Simulation summary

Q: What does r2SCAN+rVV10 give for C15 ZrCr2?
A: The conventional cell volume (24 atoms) is 356.5 Å³ and the volume per atom is 14.85 Å³.